Computed values

We ran PBE on fcc Mo and found that its cell volume (4 atoms) is 64.05 Å³ and its volume per atom is 16.01 Å³. We ran rev-vdW-DF2 on MgGa2Se4 (R-3m) and found that its cell volume (hexagonal axes) is 514.0 Å³ and its number of formula units Z is 3. When CaSiH6 (R-3) is calculated with r²SCAN, the unit cell volume (hexagonal axes) is 223.7 Å³ and the number of atoms in the cell is 24. We ran HSE06+D3(BJ) on Ga6Se5S (Cm) and found that its cell volume V is 557.2 Å³, its number of formula units Z is 2 and its volume per atom is 23.21 Å³. When alpha-Hf is calculated with CHGNet 0.3.0 (machine-learned potential), the unit-cell volume is 44.75 Å³ and the number of atoms in the cell is 2. We ran r²SCAN+rVV10 on FrTlO (C2/m) and found that its conventional cell volume is 344.6 Å³ and its number of formula units Z is 4. We ran r²SCAN on Ca3Mn2N2F4 (Immm) and found that its unit-cell volume (Z = 2) is 298.5 Å³. We ran PBEsol on RuSn2 (I4/mcm) and found that its cell volume V (Z = 4) is 230.2 Å³.